| crystal | space group | theory | result |
|---|---|---|---|
| SbSiTe3 | R-3 | vdW-DF-cx | cell volume (hexagonal axes) 938.7 Å³; number of atoms in the cell 30; volume per atom 31.29 Å³ |
| ordered Sn0.5Si0.125Ge0.375 | No. 25 | LDA | unit-cell volume (8 atoms) 221.3 Å³; volume per atom 27.66 Å³ |
| CaBiSeS | No. 160 | r2SCAN | conventional cell volume (hexagonal axes) 317.0 Å³; number of atoms in the cell 12 |
| ZnAs | Pbca | r2SCANh | cell volume 310.1 Å³; number of formula units Z 8 |
| MnIn2Cr2S6 | No. 12 | r2SCAN | unit cell volume (Z = 2) 429.0 Å³ |
| RbKPdCl4 | No. 47 | PBEsol | unit cell volume (Z = 1) 210.7 Å³ |
| ordered AlP0.5Sb0.5 | No. 156 | PBEsol | unit cell volume (4 atoms) 98.33 Å³ |
| Sr15Cu8ScO24 | No. 5 | r2SCAN+U | unit cell volume (Z = 2) 1372 Å³ |
| ThHg3 | No. 194 | r2SCAN | cell volume (8 atoms) 199.0 Å³ |
| TiCo6Al5 | No. 65 | SevenNet-l3i5 (machine-learned potential) | volume of the conventional unit cell (24 atoms) 285.1 Å³ |
| NaTaO2 | R3m | LDA | unit cell volume (hexagonal axes) 126.6 Å³; number of atoms in the cell 12 |
| Nb2O5 | No. 5 | HSE06 | unit cell volume 954.8 Å³; number of atoms in the cell 70 |